First-principles data

Calculations on rhombohedral lithium zinc phosphate in R3, #146 with DFT-r2SCAN yield a volume of the conventional unit cell (hexagonal axes) of 1467 Å³, a number of formula units Z of 18 and a volume per atom of 11.64 Å³.

Calculations on orthorhombic intermetallic TaW₂Sn in Ama2, #40 with DFT-PBEsol yield a volume of the conventional unit cell of 271.1 Å³ and a number of atoms in the cell of 16.

Calculations on UTi2O6 in C2/m with DFT-r2SCAN yield a volume of the conventional unit cell of 225.0 Å³ and a number of atoms in the cell of 18.

With DFT-HSE06, we obtain for monoclinic In₂Ga₂Se₃S in Pm, #6 (remark: doubtful: the cell may not be fully relaxed) a volume of the conventional unit cell (8 atoms) of 249.1 Å³.

Calculations on rhombohedral LiCNS in R3m, #160 with PET-OMAD-S (machine-learned potential) yield a volume of the conventional unit cell (hexagonal axes) of 242.7 Å³ and a number of formula units Z of 3.

With DFT-r2SCAN, we obtain for orthorhombic Li₃Lu₂ScPt₃Si₃ in Imm2, #44 a volume of the conventional unit cell (24 atoms) of 371.8 Å³.

Calculations on trigonal intermetallic Fe₅Pb in P3̄m1, #164 with DFT-HSE06 yield a volume of the conventional unit cell (Z = 1) of 87.17 Å³.

Calculations on Y3GaO6 in R3 with DFT-PBEsol yield a volume of the conventional unit cell (hexagonal axes) of 388.3 Å³ and a number of atoms in the cell of 30.

Calculations on rhombohedral molybdenum(III) oxide in R3̄c, #167 with r²SCAN+U+rVV10 yield a volume of the conventional unit cell (hexagonal axes, Z = 6) of 358.2 Å³.

With r²SCAN+D3(BJ), we obtain for Nb4S3Se4Te in Cm a volume of the conventional unit cell (24 atoms) of 526.4 Å³ and a volume per atom of 21.93 Å³.

With PET-OMat-S (machine-learned potential), we obtain for breithauptite (nickel antimonide) a volume of the conventional unit cell (4 atoms) of 69.93 Å³ and a volume per atom of 17.48 Å³.

Calculations on cotunnite-type CaCl2 in Pnma with DFT-HSE06 yield a volume of the conventional unit cell (12 atoms) of 287.5 Å³.